First-principles data

B-type O3Pm2
functional: DFT (PBEsol)
unit cell volume (Z = 6): 451.2 Å³
volume per atom: 15.04 Å³

AlHf [P4/mmm, #123]
functional: DFT (PBE)
unit cell volume: 37.85 Å³
number of formula units Z: 1

O16Pt3S4V [P-1, #2]
functional: r2SCAN meta-GGA
unit cell volume: 348.5 Å³
number of formula units Z: 1

CaLi4N2 [I4_1/amd, #141]
functional: PET-OMAD-S (machine-learned potential)
unit cell volume: 352.8 Å³
number of formula units Z: 4
volume per atom: 12.60 Å³

RbLuTe2 [P63/mmc]
functional: DFT-LDA
unit cell volume: 265.7 Å³
number of formula units Z: 2

Pb4GeSe2Te3 [R3m]
functional: PET-OMat-S (machine-learned potential)
unit cell volume (hexagonal axes, 30 atoms): 951.0 Å³

Cu2S3SeSnZn [P1, #1]
functional: r2SCAN meta-GGA
unit cell volume: 164.8 Å³
number of atoms in the cell: 8
volume per atom: 20.59 Å³

YGa2BN4 [Pm]
functional: DFT (PBE)
unit cell volume: 91.71 Å³
number of formula units Z: 1

Mg2SrY [P4/mmm, #123]
functional: MACE-MPA-0 (machine-learned potential)
unit cell volume: 125.8 Å³
number of formula units Z: 1

NOTi3 [Imm2, #44]
functional: r2SCAN meta-GGA
unit cell volume (10 atoms): 111.9 Å³
volume per atom: 11.19 Å³

SnHgSe2 [Pmmn]
functional: r2SCAN+rVV10
unit cell volume: 224.4 Å³
number of atoms in the cell: 8

Cl4Cs2O2Ru [I4/mmm, #139]
functional: DFT (PBE)
unit cell volume: 567.7 Å³
number of atoms in the cell: 18

TiTaAl4 [Amm2]
functional: DFT-LDA
unit cell volume (Z = 2): 183.0 Å³

Co2CuNbTi [Cmmm, #65]
functional: r2SCAN meta-GGA
unit cell volume: 268.9 Å³
number of formula units Z: 4

Ge2SSe [P21/m]
functional: rev-vdW-DF2
unit cell volume: 177.5 Å³
number of atoms in the cell: 8

MnTiV2 [F-43m, #216]
functional: DFT (PBE)
unit cell volume: 213.6 Å³
number of formula units Z: 4

zinc-blende MgTe
functional: HSE06+D3
unit cell volume (Z = 4): 256.7 Å³

MgMoO [P4/nmm, #129]
functional: r2SCAN meta-GGA
unit cell volume: 906.4 Å³
number of formula units Z: 26

BCLi [P-6m2, #187]
functional: PET-OMat-S (machine-learned potential)
unit cell volume: 23.20 Å³
number of atoms in the cell: 3

InNiSb [F-43m, #216]
functional: r2SCAN meta-GGA
unit cell volume (Z = 4): 240.4 Å³

CuGaO2 [P4mm, #99]
functional: DFT-LDA
unit cell volume: 43.54 Å³
number of atoms in the cell: 4

CoNi3Si4 [Pm, #6]
functional: PET-MAD-S 1.6 (machine-learned potential)
unit cell volume (Z = 1): 94.37 Å³
volume per atom: 11.80 Å³

LiMgZrAu [F-43m]
functional: AM05+SOC
unit cell volume: 279.4 Å³
number of formula units Z: 4

Se3TeZn4 [Cm, #8]
functional: N12
unit cell volume: 382.7 Å³
number of atoms in the cell: 16

Rb2MgSiSe4 [I-42m]
functional: DFT (PBEsol)
unit cell volume: 444.4 Å³
number of formula units Z: 2
volume per atom: 27.78 Å³

CuYZr2 [P4mm, #99]
functional: HSE06 hybrid DFT
unit cell volume (4 atoms): 90.61 Å³

CoNi3 [Cmmm, #65]
functional: DFT (PBEsol)
unit cell volume (8 atoms): 83.05 Å³
volume per atom: 10.38 Å³

Br3KSn [Pnma, #62]
functional: r2SCAN+rVV10
unit cell volume (Z = 4): 637.4 Å³

AgKS2Zn [P2/c, #13]
functional: SevenNet-l3i5 (machine-learned potential)
unit cell volume: 253.4 Å³
number of atoms in the cell: 10
volume per atom: 25.34 Å³

Ag2BaMg [R-3m, #166]
functional: HSE06 hybrid DFT
unit cell volume (hexagonal axes, Z = 3): 352.7 Å³

MoS9W2 [P-3m1, #164]
functional: PET-MAD-S 1.6 (machine-learned potential)
unit cell volume: 303.9 Å³
number of formula units Z: 1
volume per atom: 25.33 Å³

InSbSe2 [R-3m]
functional: r2SCAN meta-GGA
unit cell volume (hexagonal axes): 326.6 Å³
number of formula units Z: 3
volume per atom: 27.22 Å³